Calculated properties

| compound | space group | method | remark | result |
|---|---|---|---|---|
| UBr2F2 | C2/m | r2SCAN+rVV10 | - | average volume per atom 26.2 A^3/atom |
| K6IBr5 | C2/m | r2SCAN+rVV10 shifted to the HSE06 gap | - | RI (long-wavelength limit) 1.63; high-frequency dielectric constant 2.67; n(589 nm) 1.66; optical anisotropy Δn in the long-wavelength limit 0.000; 589 nm birefringence 0.000; Abbe's number 35 |
| Y2Rh2Sn3 intermetallic | C2/m | r²SCAN | - | calculated energy band gap 0.00 eV |
| Ta0.64Nb0.16Ti0.13La0.07O2.365 glass | - | r²SCAN | a learned potential made the glass | static relative permittivity 23.099 |
| Y3Ni2B2N3 | I4/mmm | r²SCAN | - | bulk modulus K 189 GPa |
| C14H17NO2 | P21 | r2SCAN+rVV10 | - | average volume per atom 8.2 A^3/atom |
| CaCuBN | P4/nmm | r²SCAN | - | reflectance at 450 nm 20 %; reflectance at 550 nm 40 %; reflectance at 633 nm 45 %; reflectance at 650 nm 47 % |
| YAu2(SO4)4 | C2/m | r²SCAN | - | B/G 1.67; compressional wave velocity 4.25 km/s; transverse elastic wave velocity vt 2.46 km/s; Debye velocity 2.73 km/s; Debye temperature (ΘD) 338 K; theoretical minimum κL 0.88 W m-1 K-1 |